formula	symmetry	method	result
NpAsS	P4/nmm	PET-OMat-S (machine-learned potential)	volume of the conventional unit cell 120.8 Å³; number of formula units Z 2
B6N5Sb	R32	GFN1-xTB (tight binding)	volume of the unit cell (hexagonal axes, Z = 3) 384.4 Å³
BiGeTeSeI	R3m	r²SCAN+D4	conventional cell volume (hexagonal axes) 477.4 Å³; number of formula units Z 3
ordered Zn0.5Hg0.5Se	Cm	r²SCAN	unit cell volume (16 atoms) 415.3 Å³
MoGa2Al	I4/mmm	TM	unit-cell volume 116.8 Å³; number of formula units Z 2
PbSn6GeSi4	C222	r²SCAN	unit-cell volume 697.5 Å³; number of formula units Z 2
Zn-Re-Ga compound Zn4ReGa	F-43m	AM05	volume of the unit cell (Z = 4) 330.3 Å³
zirconium selenide (Zr2Se3)	R-3	PET-MAD-S 1.6 (machine-learned potential)	cell volume (hexagonal axes, 30 atoms) 718.0 Å³
sodium gold arsenide (NaAuAs)	P63/mmc	PET-MAD-S 1.6 (machine-learned potential)	conventional cell volume (Z = 2) 141.8 Å³
PdNi	R-3m	EAM (force field)	cell volume V (hexagonal axes) 79.21 Å³; number of atoms in the cell 6; volume per atom 13.20 Å³
Ca-Pt-Al-Sn compound Ca3PtAl3Sn2	P-62m	PET-MAD-S 1.6 (machine-learned potential)	unit cell volume 203.8 Å³; number of atoms in the cell 9
HfO2	P42/nmc	MACE-MPA-0 (machine-learned potential)	volume of the conventional unit cell 67.51 Å³; number of formula units Z 2
Ba2GeS3F2	Pnma	r²SCAN	unit cell volume 737.3 Å³; number of formula units Z 4
barium copper gold arsenide (Ba4CuAuAs2)	P4/mmm	GGA-PBEsol	unit cell volume 241.6 Å³; number of atoms in the cell 8
alpha-Ti	P63/mmc	GGA-PBEsol	cell volume 33.27 Å³; number of atoms in the cell 2
Mn4Pt2LiCu	C222	SevenNet-l3i5 (machine-learned potential)	cell volume V (Z = 2) 214.4 Å³
Al4NP2As	Pmm2	PET-OMAD-S (machine-learned potential)	unit cell volume (8 atoms) 142.9 Å³
thorium rhodium antimonide (ThRhSb)	R3m	r²SCAN	volume of the unit cell (hexagonal axes, 18 atoms) 440.8 Å³
Ca2Zn3Al	P63/mmc	PET-OMat-S (machine-learned potential)	volume of the unit cell 245.3 Å³; number of atoms in the cell 12; volume per atom 20.44 Å³
indium sulfide (InS)	P63/mmc	PBE+D3(BJ)	volume of the unit cell (8 atoms) 210.9 Å³; volume per atom 26.36 Å³
In2Ga2P2SbAs	Cm	PET-MAD-S 1.6 (machine-learned potential)	volume of the conventional unit cell 819.7 Å³; number of formula units Z 4
In2AsAl2P5	I-4m2	r²SCAN+SOC	conventional cell volume 454.2 Å³; number of formula units Z 2; volume per atom 22.71 Å³
CsCl-type RbI	Pm-3m	DFT-LDA	conventional cell volume 76.57 Å³; number of formula units Z 1
copper beryllium silicide (CuBeSi)	P4/nmm	r²SCAN	volume of the unit cell (6 atoms) 69.30 Å³
Fe8Co2Ga	R3m	r²SCAN	unit cell volume (hexagonal axes, 33 atoms) 387.8 Å³; volume per atom 11.75 Å³
K2Cu2ZrTe4	C222	r²SCAN+rVV10	volume of the conventional unit cell (18 atoms) 538.4 Å³; volume per atom 29.91 Å³
K2NaH3F6	C2/m	PET-MAD-S 1.6 (machine-learned potential)	volume of the unit cell (Z = 2) 357.0 Å³
KCsSb2SSe3	P1	GGA-PBEsol	volume of the unit cell 283.9 Å³; number of formula units Z 1
BaRhGa	P4/nmm	GGA-PBE	unit-cell volume 166.2 Å³; number of atoms in the cell 6; volume per atom 27.70 Å³
CaGeO4	P1	r²SCAN	conventional cell volume 1023 Å³; number of formula units Z 12
α-Ni2ThP2	-	r²SCAN	volume of the conventional unit cell (Z = 4) 317.0 Å³; volume per atom 15.85 Å³
potassium sodium manganese oxide (KNaMn2O4)	Pm	r²SCAN+U	cell volume V 98.56 Å³; number of formula units Z 1